AuFeO₆Sr₂ (space group #12) was studied in r²SCAN+U, where its maximum local magnetic moment equals 3.82 μ_B, its magnetisation μ0M equals 0.00 T and its min(E_non-FM) − EFM equals -121.8 meV per magnetic atom.